{"formula": "monoclinic SnO₂Se₂Cl₈", "sg": "C2/c, monoclinic", "xc": "r2SCAN+rVV10", "F_vib(50 K) [meV per atom]": 38, "F_vib(100 K) [meV per atom]": 33, "F_vib(200 K) [meV per atom]": 12, "F_vib(298 K) [meV per atom]": -20, "F_vib(600 K) [meV per atom]": -157, "F_vib(1000 K) [meV per atom]": -396}
{"formula": "Cd2Sn2SbAs3", "sg": "C2", "xc": "r2SCAN+rVV10", "F_vib(50 K) [meV per atom]": 24, "F_vib(100 K) [meV per atom]": 17, "F_vib(200 K) [meV per atom]": -9, "F_vib(298 K) [meV per atom]": -46, "F_vib(600 K) [meV per atom]": -204, "F_vib(1000 K) [meV per atom]": -473}
{"formula": "hexagonal Mo₂TeSe₃", "sg": "P6̄m2, hexagonal", "xc": "r2SCAN+rVV10", "F_vib(50 K) [meV per atom]": 35, "F_vib(100 K) [meV per atom]": 32, "F_vib(200 K) [meV per atom]": 16, "F_vib(298 K) [meV per atom]": -11, "F_vib(600 K) [meV per atom]": -135, "F_vib(1000 K) [meV per atom]": -359}
{"formula": "tetragonal BaCa₄Cu₂N₄", "sg": "P4/ncc, tetragonal", "xc": "r²SCAN", "F_vib(50 K) [meV per atom]": 49, "F_vib(100 K) [meV per atom]": 46, "F_vib(200 K) [meV per atom]": 33, "F_vib(298 K) [meV per atom]": 10, "F_vib(600 K) [meV per atom]": -98, "F_vib(1000 K) [meV per atom]": -298}
{"formula": "hexagonal LiPrSn", "sg": "P6₃mc, hexagonal", "xc": "r²SCAN", "F_vib(50 K) [meV per atom]": 31, "F_vib(100 K) [meV per atom]": 25, "F_vib(200 K) [meV per atom]": 3, "F_vib(298 K) [meV per atom]": -30, "F_vib(600 K) [meV per atom]": -174, "F_vib(1000 K) [meV per atom]": -424}
{"formula": "tetragonal Cu₂FeInSe₄", "sg": "I4̄2m, tetragonal", "xc": "r²SCAN", "F_vib(50 K) [meV per atom]": 26, "F_vib(100 K) [meV per atom]": 21, "F_vib(200 K) [meV per atom]": -2, "F_vib(298 K) [meV per atom]": -37, "F_vib(600 K) [meV per atom]": -185, "F_vib(1000 K) [meV per atom]": -441}
{"formula": "Ba(OH)I", "sg": "Pnma", "xc": "r2SCAN+rVV10", "F_vib(50 K) [meV per atom]": 91, "F_vib(100 K) [meV per atom]": 86, "F_vib(200 K) [meV per atom]": 64, "F_vib(298 K) [meV per atom]": 34, "F_vib(600 K) [meV per atom]": -97, "F_vib(1000 K) [meV per atom]": -325}
{"formula": "tetragonal NdMg₁₂", "sg": "I4/mmm, tetragonal", "xc": "r²SCAN", "F_vib(50 K) [meV per atom]": 33, "F_vib(100 K) [meV per atom]": 30, "F_vib(200 K) [meV per atom]": 12, "F_vib(298 K) [meV per atom]": -16, "F_vib(600 K) [meV per atom]": -144, "F_vib(1000 K) [meV per atom]": -374}
{"formula": "orthorhombic NaNpO₂(CO₃)", "sg": "Pmn2₁, orthorhombic", "xc": "r²SCAN", "F_vib(50 K) [meV per atom]": 84, "F_vib(100 K) [meV per atom]": 81, "F_vib(200 K) [meV per atom]": 69, "F_vib(298 K) [meV per atom]": 49, "F_vib(600 K) [meV per atom]": -44, "F_vib(1000 K) [meV per atom]": -219}
{"formula": "orthorhombic CaYO(BO₃)", "sg": "Pnma, orthorhombic", "xc": "r²SCAN", "F_vib(50 K) [meV per atom]": 83, "F_vib(100 K) [meV per atom]": 82, "F_vib(200 K) [meV per atom]": 75, "F_vib(298 K) [meV per atom]": 60, "F_vib(600 K) [meV per atom]": -17, "F_vib(1000 K) [meV per atom]": -172}
{"formula": "triclinic SrAs₂S₄", "sg": "P1, triclinic", "xc": "r2SCAN+rVV10", "F_vib(50 K) [meV per atom]": 34, "F_vib(100 K) [meV per atom]": 29, "F_vib(200 K) [meV per atom]": 9, "F_vib(298 K) [meV per atom]": -22, "F_vib(600 K) [meV per atom]": -157, "F_vib(1000 K) [meV per atom]": -396}
{"formula": "cubic V₄SiSe₄S₄", "sg": "F4̄3m, cubic", "xc": "r²SCAN", "F_vib(50 K) [meV per atom]": 42, "F_vib(100 K) [meV per atom]": 40, "F_vib(200 K) [meV per atom]": 26, "F_vib(298 K) [meV per atom]": 2, "F_vib(600 K) [meV per atom]": -111, "F_vib(1000 K) [meV per atom]": -319}
{"formula": "NaCrSi2O6", "sg": "C2/c", "xc": "r2SCAN+U", "F_vib(50 K) [meV per atom]": 90, "F_vib(100 K) [meV per atom]": 90, "F_vib(200 K) [meV per atom]": 84, "F_vib(298 K) [meV per atom]": 73, "F_vib(600 K) [meV per atom]": 6, "F_vib(1000 K) [meV per atom]": -135}
{"formula": "Zr3Ni4Bi2Sb2", "sg": "I-42m", "xc": "r²SCAN", "F_vib(50 K) [meV per atom]": 30, "F_vib(100 K) [meV per atom]": 26, "F_vib(200 K) [meV per atom]": 8, "F_vib(298 K) [meV per atom]": -22, "F_vib(600 K) [meV per atom]": -157, "F_vib(1000 K) [meV per atom]": -394}
{"formula": "SrLaAsTe", "sg": "R3m", "xc": "r2SCAN+rVV10", "F_vib(50 K) [meV per atom]": 20, "F_vib(100 K) [meV per atom]": 14, "F_vib(200 K) [meV per atom]": -13, "F_vib(298 K) [meV per atom]": -51, "F_vib(600 K) [meV per atom]": -212, "F_vib(1000 K) [meV per atom]": -487}
{"formula": "monoclinic BaGa₂Ge₂O₈", "sg": "P2₁/c, monoclinic", "xc": "r²SCAN", "F_vib(50 K) [meV per atom]": 70, "F_vib(100 K) [meV per atom]": 68, "F_vib(200 K) [meV per atom]": 57, "F_vib(298 K) [meV per atom]": 38, "F_vib(600 K) [meV per atom]": -53, "F_vib(1000 K) [meV per atom]": -229}
{"formula": "orthorhombic Mg₃NiO₄", "sg": "Cmmm, orthorhombic", "xc": "r2SCAN+U", "F_vib(50 K) [meV per atom]": 71, "F_vib(100 K) [meV per atom]": 71, "F_vib(200 K) [meV per atom]": 66, "F_vib(298 K) [meV per atom]": 54, "F_vib(600 K) [meV per atom]": -17, "F_vib(1000 K) [meV per atom]": -166}
{"formula": "monoclinic LaAgMgTe₃", "sg": "P2₁/m, monoclinic", "xc": "r2SCAN+rVV10", "F_vib(50 K) [meV per atom]": 19, "F_vib(100 K) [meV per atom]": 12, "F_vib(200 K) [meV per atom]": -17, "F_vib(298 K) [meV per atom]": -57, "F_vib(600 K) [meV per atom]": -225, "F_vib(1000 K) [meV per atom]": -508}
{"formula": "orthorhombic TbNiIn₂", "sg": "Cmcm, orthorhombic", "xc": "r²SCAN", "F_vib(50 K) [meV per atom]": 22, "F_vib(100 K) [meV per atom]": 16, "F_vib(200 K) [meV per atom]": -9, "F_vib(298 K) [meV per atom]": -45, "F_vib(600 K) [meV per atom]": -202, "F_vib(1000 K) [meV per atom]": -469}
{"formula": "Zr2N2S", "sg": "P-3m1", "xc": "r²SCAN", "F_vib(50 K) [meV per atom]": 64, "F_vib(100 K) [meV per atom]": 63, "F_vib(200 K) [meV per atom]": 54, "F_vib(298 K) [meV per atom]": 38, "F_vib(600 K) [meV per atom]": -49, "F_vib(1000 K) [meV per atom]": -220}
{"formula": "tetragonal MgNiF₄", "sg": "I4₁md, tetragonal", "xc": "r2SCAN+U", "F_vib(50 K) [meV per atom]": 57, "F_vib(100 K) [meV per atom]": 56, "F_vib(200 K) [meV per atom]": 47, "F_vib(298 K) [meV per atom]": 31, "F_vib(600 K) [meV per atom]": -59, "F_vib(1000 K) [meV per atom]": -235}
{"formula": "orthorhombic Sr₂CaAlO₄F", "sg": "Fmmm, orthorhombic", "xc": "r²SCAN", "F_vib(50 K) [meV per atom]": 58, "F_vib(100 K) [meV per atom]": 56, "F_vib(200 K) [meV per atom]": 45, "F_vib(298 K) [meV per atom]": 25, "F_vib(600 K) [meV per atom]": -72, "F_vib(1000 K) [meV per atom]": -258}
{"formula": "orthorhombic Ba₂SnS₃F₂", "sg": "Pnma, orthorhombic", "xc": "r²SCAN", "F_vib(50 K) [meV per atom]": 33, "F_vib(100 K) [meV per atom]": 29, "F_vib(200 K) [meV per atom]": 9, "F_vib(298 K) [meV per atom]": -21, "F_vib(600 K) [meV per atom]": -154, "F_vib(1000 K) [meV per atom]": -391}
{"formula": "Cu2ZnSiTeS3", "sg": "Cm", "xc": "r²SCAN", "F_vib(50 K) [meV per atom]": 38, "F_vib(100 K) [meV per atom]": 35, "F_vib(200 K) [meV per atom]": 17, "F_vib(298 K) [meV per atom]": -10, "F_vib(600 K) [meV per atom]": -136, "F_vib(1000 K) [meV per atom]": -361}